Computed values

WSrN3 [P1]
functional: r2SCAN
crystal density: 7.25 g/cc
crystal binding energy relative to isolated atoms: 5.65 eV per atom

CuCl [P3], non-spin-polarized
functional: r2SCAN
crystal density: 3.09 g/cc
crystal binding energy relative to isolated atoms: 3.12 eV per atom
observed: CuCl (F-43m): cohesive energy 143 kcal/mol, or 3.1 eV per atom (four-coordinate structure); CuCl (nantokite, F-43m): density 4.14 g/cm³ (measured specific gravity)

PtNa2C2 [P-3m1]
functional: PBE
crystal density: 4.68 g/cc
energy above the lowest-energy combination of other phases: 47 meV/atom
crystal binding energy relative to isolated atoms: 4.75 eV per atom

TiFe2MgO6 [R3]
functional: r2SCAN+U
crystal density: 4.55 g/cc
energy above the lowest-energy combination of other phases: 26 meV/atom

MnNiO2 [Pmmn]
functional: r2SCAN+U
crystal density: 6.05 g/cc
energy above the lowest-energy combination of other phases: 15 meV/atom

ScCsI3 [P6_3/mmc]
functional: HSE06
crystal density: 4.39 g/cc

Y2Pd2In [Cmmm]
functional: r2SCAN
crystal density: 7.45 g/cc
energy above the lowest-energy combination of other phases: 26 meV/atom
crystal binding energy relative to isolated atoms: 4.66 eV per atom
total density of states (TDOS) at E_F: 0.46 per eV per atom

Ni2RbP2 [I4/mmm]
functional: r2SCAN
crystal density: 4.48 g/cc
energy above the lowest-energy combination of other phases: 35 meV/atom
crystal binding energy relative to isolated atoms: 3.93 eV per atom
total density of states (TDOS) at E_F: 0.45 per eV per atom

Al2Ag3Ba [P6/mmm]
functional: r2SCAN
crystal density: 6.52 g/cc
crystal binding energy relative to isolated atoms: 3.15 eV per atom
total density of states (TDOS) at E_F: 0.59 per eV per atom

RhO(OH) [R3m], no spin
functional: r2SCAN+U+rVV10
crystal density: 6.15 g/cc

BaPdF4 [I4/mcm]
functional: r2SCAN
crystal density: 5.11 g/cc
energy above the lowest-energy combination of other phases: -9 meV/atom
crystal binding energy relative to isolated atoms: 4.43 eV per atom
observed: density 5.17 g/cm³ (KBrF4 type, pycnometry)

CaCO3 [P2_1/m]
functional: r2SCAN
crystal density: 2.87 g/cc
energy above the lowest-energy combination of other phases: 19 meV/atom
crystal binding energy relative to isolated atoms: 6.06 eV per atom
observed: CaCO3 (R-3c): cohesive energy 2849.3 kJ/mol (298 K, standard enthalpy of atomisation); CaCO3 (calcite, R-3c): density 2.71 g/cm³ (298 K)

KMoF4 [C2]
functional: r2SCAN
crystal density: 3.43 g/cc
energy above the lowest-energy combination of other phases: 69 meV/atom
crystal binding energy relative to isolated atoms: 4.41 eV per atom

Ca3AsN [Pnma]
functional: r2SCAN+rVV10
crystal density: 3.30 g/cc
crystal binding energy relative to isolated atoms: 4.13 eV per atom

Fe2Cs7Cl11 [C2/m]
functional: r2SCAN+U+rVV10
crystal density: 3.83 g/cc
energy above the lowest-energy combination of other phases: 27 meV/atom

BaCuVSe4 [P4/n]
functional: r2SCAN+rVV10
crystal density: 5.32 g/cc
energy above the lowest-energy combination of other phases: 6 meV/atom
crystal binding energy relative to isolated atoms: 4.31 eV per atom